First-principles data

Within r²SCAN+rVV10, Se0.54Ga0.26Ge0.2 glass (remark: a learned potential made the glass; its conductivities tend to be high) is found to have a Cahill-Pohl minimum thermal conductivity at 300 K of 0.40 W/(m K), a Cahill-Pohl minimum thermal conductivity at high temperature of 0.41 W/(m K), a longitudinal speed of sound of 3.04 km/s and a transverse speed of sound of 1.69 km/s.